Computed values

Formula, Space group, System, Theory, Remark, Result
MgTa2Ir3, P4/mmm, -, r²SCAN, -, unscreened intraband plasma energy 5.77 eV; lowest unscreened intraband plasma energy over electric-field directions 5.04 eV; energy of the lowest-lying plasmon 16.42 eV; α_s (opaque sample) 41 %; VLT (10 nm film) 21 %; width of the photon-energy range with hyperbolic dispersion 0.00 eV
Na4Ti5O12, C2/m, holes, r²SCAN + spin-orbit coupling, -, (PF/τ)_max (300 K) 12 ×10¹⁰ W/(m K² s)
Be₄RbAs₂P, C2/m, -, GGA-PBEsol, -, volume per atom 16.9 Å3/atom
AlZn₂CuS₄, I4̄2m, -, r²SCAN, -, ρ_calc 3.83 g/cm^3; ΔE vs. competing phases 1 meV per atom; cohesive energy (E_coh) 3.76 eV atom⁻¹
PbAs₂Te₄, R3̄m, -, LDA (VWN), -, m_e* 0.09 m0
Mn₂Ca₃Si₄O₁₄, C2/c, -, r²SCAN+U, -, spontaneous magnetization 0.34 T
rock-salt strontia, Fm3̄m, C atom occupying an O lattice site, r²SCAN with HSE06 band edges, further charges may be stable, number of unpaired electrons in the +4 charge state 0.00; number of unpaired electrons in the 0 charge state 2; number of unpaired electrons in the -1 charge state 1; number of unpaired electrons in the -2 charge state 0.00
Zr₁₅MgLi₄N₂₀, I4/m, -, r²SCAN, -, compression modulus 230 GPa